Calculated properties

PET-OMat-S (machine-learned potential) predicts that SnSi<sub>2</sub>Ge<sub>3</sub> in P3m1 has a volume of the conventional unit cell (6 atoms) of 146.7 Å³.